{"compound": "CeCm4O10", "space_group": "I4/mmm", "method": "r2SCAN", "mean Bader charge (Ce) [e]": 2.40, "mean Bader charge (Cm) [e]": 2.34, "mean Bader charge (O) [e]": -1.18}
{"compound": "Sc6CS5", "space_group": "C2/m", "method": "r2SCAN", "mean Bader charge (Sc) [e]": 1.67, "mean Bader charge (C) [e]": -2.36, "mean Bader charge (S) [e]": -1.53}
{"compound": "SrMg3SnN4", "space_group": "I41/a", "method": "r2SCAN", "mean Bader charge (Sr) [e]": 1.52, "mean Bader charge (Mg) [e]": 1.68, "mean Bader charge (Sn) [e]": 1.81, "mean Bader charge (N) [e]": -2.09}
{"compound": "Sc2TiRu5Si2", "space_group": "P4/mbm", "method": "r2SCAN", "mean Bader charge (Sc) [e]": 1.63, "mean Bader charge (Ti) [e]": 1.41, "mean Bader charge (Ru) [e]": -1.21, "mean Bader charge (Si) [e]": 0.69}
{"compound": "Ca3Ir2Al2", "space_group": "Pbcm", "method": "r2SCAN", "mean Bader charge (Ca) [e]": 1.33, "mean Bader charge (Ir) [e]": -2.97, "mean Bader charge (Al) [e]": 0.97}
{"compound": "C10H8Cl4N2Zn", "space_group": "P-1", "method": "r2SCAN+rVV10", "mean Bader charge (N) [e]": -1.36, "mean Bader charge (H) [e]": 0.12, "mean Bader charge (Zn) [e]": 1.19, "mean Bader charge (C) [e]": 0.24, "mean Bader charge (Cl) [e]": -0.45}
{"compound": "TiW7", "space_group": "Im-3m", "method": "r2SCAN", "mean Bader charge (Ti) [e]": 1.27, "mean Bader charge (W) [e]": -0.18}
{"compound": "CaMn3Ge2", "space_group": "P63/mmc", "method": "r2SCAN", "mean Bader charge (Ca) [e]": 1.41, "mean Bader charge (Mn) [e]": 0.37, "mean Bader charge (Ge) [e]": -1.27}
{"compound": "Sr8P5H", "space_group": "I-4", "method": "r2SCAN+rVV10", "mean Bader charge (Sr) [e]": 1.38, "mean Bader charge (P) [e]": -2.05, "mean Bader charge (H) [e]": -0.82}
{"compound": "Ag4MgPd3O8", "space_group": "C2/m", "method": "r2SCAN", "mean Bader charge (Ag) [e]": 0.52, "mean Bader charge (Mg) [e]": 1.76, "mean Bader charge (Pd) [e]": 1.35, "mean Bader charge (O) [e]": -0.98}
{"compound": "LiBaClF2", "space_group": "Cmcm", "method": "r2SCAN", "mean Bader charge (Li) [e]": 0.92, "mean Bader charge (Ba) [e]": 1.69, "mean Bader charge (Cl) [e]": -0.85, "mean Bader charge (F) [e]": -0.88}
{"compound": "indium monosulfide (InS)", "space_group": "C2/m", "method": "r2SCAN+rVV10", "mean Bader charge (In) [e]": 0.98, "mean Bader charge (S) [e]": -0.98}